Calculated properties

AuCs3I2 (Immm, #71); r²SCAN+rVV10; hole effective mass along the b axis: 1.1 m_0; hole effective mass along the a axis: 4.8 m_0
CsPmCdTe3 (Cmcm); r²SCAN+rVV10; hole effective mass along the a axis: 0.21 m_0; hole eff. mass (c direction): 1.4 m_0; hole effective mass along the b axis: 1.9 m_0
IrH2Cl6 (C2/c, #15); r²SCAN+rVV10; valence-band hole effective mass at an angle of 2° to c: 2.1 m_0; hole eff. mass (2° from bc-plane normal): 22 m_0; hole effective mass along the b axis: 24 m_0
TiCuKS3 (P2_1/m, #11); DFT (r2SCAN); hole effective mass along the b axis: 0.48 m_0; effective hole mass mh parallel to [101]: 1.3 m_0
Cs2S2 (P4_12_12, #92); r²SCAN+rVV10; m* of holes parallel to the (001) plane: 3.1 m_0; hole eff. mass (c direction): 4.3 m_0
RbCsAsP2 (Fmmm, #69); r²SCAN+rVV10; hole effective mass along the b axis: 0.51 m_0; hole effective mass along the a axis: 1.4 m_0; hole eff. mass (c direction): 1.5 m_0
AgLa3SiTe7 (P6_3, #173); r²SCAN+rVV10; m* of holes parallel to the (001) plane: 0.90 m_0; hole eff. mass (c direction): 1.3 m_0
CdSrNa2As2 (Pmc2_1, #26); r²SCAN+rVV10; hole effective mass along the a axis: 0.22 m_0; hole eff. mass (c direction): 1.3 m_0; hole effective mass along the b axis: 17 m_0
C8H24La2O20P4 (P-1, #2); r²SCAN+rVV10; hole mass along an axis tilted 2° from [111]: 15 m_0
BiNaKCs (P-3m1, #164); r²SCAN+rVV10; m* of holes parallel to the (001) plane: 1.8 m_0; hole eff. mass (c direction): 4.9 m_0
K3MgV2F9 (P-3m1); r²SCAN+U; m* of holes parallel to the (001) plane: 26 m_0
CdHgGeSe4 (I-4, #82); r²SCAN+rVV10; m* of holes parallel to the (001) plane: 0.64 m_0; hole eff. mass (c direction): 0.73 m_0
Ca3C3Cl2 (Cmcm); DFT (r2SCAN); hole effective mass along the a axis: 0.73 m_0; hole eff. mass (c direction): 3.7 m_0; hole effective mass along the b axis: 9.0 m_0
Sr2SeF2 (I4/mmm, #139); DFT (r2SCAN); m* of holes parallel to the (001) plane: 0.61 m_0
WNpTlO6 (C2/m, #12); DFT (r2SCAN); hole effective mass at 18° from the c* axis: 0.94 m_0; hole effective mass along the b axis: 6.5 m_0
AgY2RbS4 (Cmcm, #63); r²SCAN+rVV10; hole effective mass along the a axis: 0.40 m_0; hole eff. mass (c direction): 1.4 m_0; hole effective mass along the b axis: 5.1 m_0